rhombohedral ScAgSeS (R3m, no. 160) | r²SCAN+SOC | undoped Seebeck coefficient (900 K): 29 μV/K
orthorhombic SnBa₂ (Pnma, no. 62) | HSE06+SOC | undoped Seebeck coefficient (a, 300 K): -373 μV/K | undoped Seebeck coefficient (a, 600 K): -170 μV/K | undoped Seebeck coefficient (a, 900 K): -147 μV/K | undoped Seebeck coefficient (b, 300 K): 22 μV/K | undoped Seebeck coefficient (b, 600 K): -22 μV/K | undoped Seebeck coefficient (b, 900 K): -65 μV/K